Computed values

Mg2SiSe4 (Pnma), compare: mixture by DFT (LDA) -> computed LDA band gap 2.00 eV